| Crystal | Symmetry | Method | Remark | Result |
|---|---|---|---|---|
| alpha-beryllium hydride | - | r2SCANh | - | energy to give off H2 0.29 eV per molecule; mass that the first step gives off as H2 18.28 % |
| MgBe<sub>2</sub>H<sub>6</sub> | Ibam | r2SCAN+rVV10 | the crystal is unstable | energy to give off H2 0.17 eV per molecule |